Calculated properties

Task: estimate the r2SCAN result for SrLaIn in P63/mmc.
Answer: enthalpy of formation -0.5 eV atom⁻¹

Q: What does r2SCAN give for AlCrRhO6 in P42nm?
A: The enthalpy of formation is -1.9 eV atom⁻¹.

Q: What does PBEsol give for tetragonal HgCd2PbSe4 in I-42m?
A: The enthalpy of formation is -0.4 eV atom⁻¹.

Q: What does SCAN give for tetragonal MgCu2GeSe4 in I-4 (remark: doubtful: it includes the strain energy of another functional's geometry)?
A: The enthalpy of formation is -0.5 eV atom⁻¹.

Task: estimate the LAK result for cubic NaC (disodium acetylide) in Fm-3m (remark: doubtful: it includes the strain energy of another functional's geometry).
Answer: enthalpy of formation 2.5 eV atom⁻¹
Measurements on Na2C2 (I41/acd) find a formation enthalpy of 4.1 kcal/mol.

Q: What does r2SCAN give for orthorhombic MoV2Hf in Immm?
A: The enthalpy of formation is 0.0 eV atom⁻¹.

Task: estimate the r²SCAN+U result for FeRuO4 in P21/c.
Answer: enthalpy of formation -1.4 eV atom⁻¹

Task: estimate the r2SCAN result for orthorhombic Fe2CoS4 in Imma.
Answer: enthalpy of formation -0.5 eV atom⁻¹

Q: What does PET-MAD-S 1.6 (machine-learned potential) give for rhombohedral CaSrBr2 in R-3m?
A: The enthalpy of formation is -1.7 eV atom⁻¹.

Task: estimate the r2SCAN result for orthorhombic IrMn3Hf4 in Pmmm.
Answer: enthalpy of formation -0.3 eV atom⁻¹

Task: estimate the r2SCAN result for orthorhombic W2Ce2N5H in Amm2.
Answer: enthalpy of formation -1.1 eV atom⁻¹

Q: What does PBEsol+D3(BJ) give for rhombohedral SrCO3 (strontium carbonate) in R3m?
A: The enthalpy of formation is -2.5 eV atom⁻¹.
Experimentally, SrCO3 (Pnma) has a formation enthalpy of -1220.1 kJ/mol (298 K).

Q: What does r2SCAN give for Mg2GeSe4 in I-42m?
A: The enthalpy of formation is -1.0 eV atom⁻¹.

Task: estimate the r²SCAN+rVV10 result for Cu4AlP2 in P3m1.
Answer: enthalpy of formation -0.2 eV atom⁻¹

Task: estimate the PET-OMat-S (machine-learned potential) result for orthorhombic Co3Si in Pmmn.
Answer: enthalpy of formation -0.3 eV atom⁻¹

Q: What does r²SCAN+rVV10 give for triclinic C16H13Cl2P in P-1?
A: The enthalpy of formation is 0.0 eV atom⁻¹.